Computed values

DFT-HSE06 run on LaZn3Ti4O12 [Im-3] finished: theoretical spin-resolved band gap (one channel) = 4.12 eV